trigonal SrSi4O9 (space group No. 150) by DFT-HSE06 → volume of the unit cell (Z = 3) 473.3 Å³
rhombohedral LaCoO3 (space group No. 167) by r²SCANh → unit cell volume (hexagonal axes, 30 atoms) 327.3 Å³
hexagonal YPbPI2 (space group No. 187) by PBE+D3(BJ) → volume of the conventional unit cell 207.7 Å³, number of formula units Z 1, volume per atom 41.55 Å³
Cs2GeCl6 (space group Fm-3m) by DFT-r2SCAN → volume of the unit cell 1102 Å³, number of formula units Z 4
In2SnGeGa2Se6 (space group Amm2) by CHGNet 0.3.0 (machine-learned potential) → cell volume V 609.1 Å³, number of atoms in the cell 24, volume per atom 25.38 Å³
monoclinic TiAu6Pb (space group No. 12) by DFT-r2SCAN → unit cell volume (Z = 2) 307.7 Å³
tetragonal Ga3PAs2 (space group No. 119) by DFT-PBEsol → volume of the conventional unit cell (Z = 2) 261.3 Å³
tetragonal In2NiSn (space group No. 123) by DFT-PBE → cell volume V 84.62 Å³, number of formula units Z 1
Na3AuO2 (space group Ibam) by DFT-r2SCAN → volume of the conventional unit cell 347.3 Å³, number of formula units Z 4
RbNbMoO6 (space group R3m) by DFT-r2SCAN → unit-cell volume (hexagonal axes, 27 atoms) 380.7 Å³
monoclinic InGaAlSb3 (space group No. 9) by DFT-r2SCAN → conventional cell volume (24 atoms) 744.4 Å³
Sc2GeO (space group P63/mmc) by DFT-PBEsol → unit cell volume 117.0 Å³, number of atoms in the cell 8
LuW4B4 (space group Immm) by DFT-r2SCAN → unit cell volume (18 atoms) 209.2 Å³, volume per atom 11.62 Å³
rhombohedral InAl4P4As (space group No. 160) by AM05 → volume of the unit cell (hexagonal axes) 664.2 Å³, number of atoms in the cell 30
tetragonal RuIrCuAg (space group No. 99) by DFT-PBE → volume of the unit cell 58.23 Å³, number of formula units Z 1, volume per atom 14.56 Å³
VZr2S3Se3 (space group R3) by r²SCAN+D3(BJ) → unit cell volume (hexagonal axes, Z = 3) 600.9 Å³
monoclinic SnPbGe3Si3 (space group No. 6) by DFT-PBEsol → unit cell volume (8 atoms) 198.3 Å³
SnGeSi4 (space group P-1) by DFT-PBEsol → unit cell volume 270.0 Å³, number of formula units Z 2
L10 MnNi by DFT-PBE → volume of the unit cell (Z = 1) 24.27 Å³, volume per atom 12.14 Å³
orthorhombic KHg2AlS4 (space group No. 23) by DFT (LDA) → cell volume (16 atoms) 380.8 Å³
orthorhombic PaVO5 (space group No. 57) by DFT-r2SCAN → unit cell volume (Z = 4) 376.9 Å³
tetragonal SrSc5Ru4 (space group No. 129) by DFT-r2SCAN → unit cell volume 451.4 Å³, number of atoms in the cell 20
monoclinic KTlAg2Se2 (space group No. 11) by DFT-PBEsol → volume of the conventional unit cell (12 atoms) 285.1 Å³
RhCo4Ga5 (space group P4/mmm) by DFT-PBEsol → volume of the unit cell (Z = 1) 118.6 Å³